Computed values

Crystal & Space group & Case & Functional & Remark & Result \\
\hline
InGa3Al3N7 & R3m & neutral Al vacancy (site 1 of 3), 42-atom cell, from the pure elements & r2SCAN+rVV10 & - & formation energy 9.1 eV \\
Mg4VSbAs6 & Cm & on the lattice of Mg4VPAs6 & DFT-HSE06 & - & calculated smallest valence-to-conduction band gap at the same k-point 0.817 eV \\
monoclinic BiLa$_3$O$_6$ & P2$_1$/c, no. 14 & - & DFT-HSE06 & - & calculated min. direct gap 4.20 eV; calculated E$_{gap}$ with SO coupling 4.14 eV \\
monoclinic BaF$_7$MnZn & P2$_1$/c, no. 14 & - & r2SCAN+U & - & electric field gradient V$_{zz}$ at Ba -7.01 ×10²¹ V/m²; Ba quadrupolar asymmetry parameter η$_Q$ 0.62; magnitude of e²qQ/h at the Ba site 40.0 MHz; position of the highest-frequency peak in the barium NQR spectrum 21.2 MHz; electric field gradient V$_{zz}$ at Zn 4.21 ×10²¹ V/m²; Zn quadrupolar asymmetry parameter η$_Q$ 0.48 \\
tetragonal CoGe$_3$Ni$_{12}$ & P4/mmm, no. 123 & - & DFT-r2SCAN & - & number of electrons in occupied 3d states per Co atom 7.6; barycentre of the filled part of the Co 3d band referenced to the Fermi energy -3.05 eV; number of electrons in occupied 3d states per Ni atom 8.9; barycentre of the filled part of the Ni 3d band referenced to the Fermi energy -2.16 eV; number of electrons in occupied 4s states per Ge atom 1.5; barycentre of the filled part of the Ge 4s band referenced to the Fermi energy -9.89 eV \\
MoCo8 & I4/mmm & (101) surface, 12.7 Å film & DFT-PBEsol & doubtful & mean distance to the closest neighbouring atom 2.392 angstrom; film thickness (nucleus to nucleus) 11.37 angstrom; separation of the closest pair of atoms 2.330 angstrom \\
orthorhombic Ag$_5$Al$_5$Sr$_2$ & Amm2, no. 38 & - & DFT-r2SCAN & - & C$_{11}$ 130 GPa; C$_{12}$ 33.3 GPa; C$_{13}$ 47.2 GPa; C$_{22}$ 95.3 GPa; C$_{23}$ 45.0 GPa; C$_{33}$ 108 GPa \\
monoclinic AuGe$_2$Ir$_9$Sb$_8$Zr$_{10}$ & Cm, no. 8 & - & r2SCAN+rVV10 & - & rigidity modulus 74 GPa; Young's modulus E 193 GPa \\
cubic K$_2$O$_3$Sn$_2$ & I2$_1$3, no. 199 & - & r2SCAN+rVV10 & - & compression modulus 30 GPa \\
trigonal C$_4$Mo$_2$SiTa & P3m1, no. 156 & - & DFT-HSE06 & - & softest optical mode frequency at q = 0 (negative if unstable) 95.20 1/cm \\
hexagonal La$_3$Sb$_3$Y$_2$ & P6$_3$/mcm, no. 193 & - & r2SCAN+rVV10 & - & volume 31 Å^3/atom \\
chalcopyrite silver indium selenide & I$\bar{4}$2d, no. 122 & Se antisite on the In site (SeIn) & DFT-HSE06 & - & donor level (+/0) above E$_v$ 0.42 eV; donor level (+/0) below E$_c$ 0.52 eV; acceptor level (0/-) above E$_v$ 0.70 eV; acceptor level (0/-) below E$_c$ 0.23 eV \\